Compound	Symmetry	Case	Theory	Remark	Result
Lu3AlO6	R-3	electrons	HSE06 + SOC	-	highest power factor over relaxation time (300 K) 2.6 ×10¹⁰ W/(m K² s); highest power factor over relaxation time (600 K) 7.4 ×10¹⁰ W/(m K² s); highest power factor over relaxation time (900 K) 13 ×10¹⁰ W/(m K² s)
monoclinic SiAs	C2/m, #12	conduction-band electrons	r²SCAN + SOC	The undoped crystal's own electrons and holes change the coefficient by 10 μV/K or more up to 10¹⁸ per cm³ at 900 K, and the second set's often at heavier doping and lower temperature too. Those values hang on the gap, and on giving electrons and holes the same relaxation time. r2SCAN usually makes a gap too narrow. HSE06 gives these bands a gap of 1.52 eV	highest power factor over relaxation time (with a coefficient of at least 100 microvolt per K, 300 K) 19 ×10¹⁰ W/(m K² s)